{"compound": "ordered In0.5Ga0.5AlO3", "space_group": "#146", "method": "PBEsol", "conventional cell volume (hexagonal axes) [Å³]": 297.6, "number of atoms in the cell": 30}
{"compound": "CeRhHg2In3", "space_group": "#115", "method": "PBEsol", "cell volume (7 atoms) [Å³]": 159.4, "volume per atom [Å³]": 22.77}
{"compound": "gallium vanadate", "space_group": "#26", "method": "PET-MAD-S 1.6 (machine-learned potential)", "cell volume V [Å³]": 128.9, "number of formula units Z": 2, "volume per atom [Å³]": 10.74}
{"compound": "K2CaTe2", "space_group": "Ibam", "method": "PBE", "unit cell volume [Å³]": 880.2, "number of atoms in the cell": 20, "volume per atom [Å³]": 44.01}
{"compound": "TaMoN", "space_group": "#129", "method": "SevenNet-0 (machine-learned potential)", "conventional cell volume (6 atoms) [Å³]": 75.38}
{"compound": "K2PbBi2", "space_group": "#12", "method": "r2SCAN+rVV10", "unit-cell volume (Z = 4) [Å³]": 755.4, "volume per atom [Å³]": 37.77}
{"compound": "NaLi3Sr2Cd12", "space_group": "P-6m2", "method": "r2SCAN", "unit cell volume (18 atoms) [Å³]": 433.3}
{"compound": "CdZn2SeTe2", "space_group": "#21", "method": "PET-OMat-S (machine-learned potential)", "unit cell volume [Å³]": 318.4, "number of atoms in the cell": 12, "volume per atom [Å³]": 26.53}